First-principles data

r2SCAN+rVV10 predicts that PbTe3Tl4 [#140] has a number of electrons in occupied 6s states per Tl atom of 1.8, a DOS-weighted average of E − E_VBM over occupied Tl 6s states of -5.30 eV, a number of electrons in occupied 6p states per Tl atom of 1.2, a number of electrons in occupied 6s states per Pb atom of 1.9, a DOS-weighted average of E − E_VBM over occupied Pb 6s states of -7.95 eV and a number of electrons in occupied 6p states per Pb atom of 1.7.
PBEsol gives Bi2O6SnSr [#146] a mean high-frequency relative permittivity of 5.693, a n∞ (orientational average) of 2.386 and a ne − no of -0.087.
r2SCAN+D3(BJ)-ATM predicts that AlO4Ta [#216] (same cell size and shape as GaTaO4) has a computed band gap of 5.48 eV.
r2SCAN+rVV10 predicts that a-Te0.42Si0.41Ge0.17 (remark: a learned potential made the glass) has a dens. of 4.40 g/cc.
r2SCAN+rVV10 with HSE06 band edges predicts that v_Sc in GeSc2Te4 [#12] (remark: further charges may be stable) has a (0/−1) acceptor level above the valence band of 0.00 eV, a (0/−1) acceptor level below the conduction band of 0.80 eV, a (−1/−2) double acceptor level above the valence band of 0.02 eV, a (−1/−2) double acceptor level below the conduction band of 0.78 eV, a (−2/−3) triple acceptor level above the valence band of 0.04 eV and a (−2/−3) triple acceptor level below the conduction band of 0.76 eV.
PBEsol predicts that HfInIrPd [#216] has a lowest zone-centre optic mode frequency (negative when imaginary) of 96.19 1/cm.
PBEsol predicts that half-Heusler GeIrTa has an average electron effective mass of 0.26 mₑ.
SOGGA11 gives ordered Au4AgIn0.5Ga0.5 [#12] (ordered, space group C2/m) a density of states N(E) averaged over approximately EF ± 0.4 eV of 0.295 states/eV per atom.
r2SCAN predicts that C3P3Ti4W2 [#15] has a reflectivity for light of wavelength 450 nm of 48 %, a reflectivity for light of wavelength 550 nm of 50 %, a reflectivity for light of wavelength 633 nm of 52 % and a reflectivity for light of wavelength 650 nm of 52 %.
HSE06 gives the (001) surface of MgHg4S5 [I-4m2] (ending in half a plane of Hg over S, Hg, S and Mg, from the bulk band edges) a surface EA of 4.99 eV.
r2SCAN gives AuInPdPt [#216] a number of electrons in occupied 4d states per Pd atom of 9.4, a band center ε_4d − EF of occupied Pd states of -2.78 eV, a number of electrons in occupied 5d states per Pt atom of 9.2, a band center ε_5d − EF of occupied Pt states of -3.02 eV, a number of electrons in occupied 5d states per Au atom of 9.7 and a band center ε_5d − EF of occupied Au states of -4.47 eV.
r2SCAN+SOC gives the (110) CuTa5W4 surface [#123] (9.1 Å thick) a density of states N(E) averaged over approximately EF ± 0.2 eV of 0.827 states/eV per atom.